Calculated properties

According to the study of a defect in DD-RSH-CAM (with r²SCAN's lattice and size correction), Cs on Ba's site in NiAs-type BaO (P63/mmc) has a defect's donor level by DD-RSH-CAM, below the conduction-band bottom of 3.70 eV, a defect's acceptor level by DD-RSH-CAM, above the valence-band top of 1.25 eV and a defect's deepest level by DD-RSH-CAM, from the nearer band edge of 1.25 eV.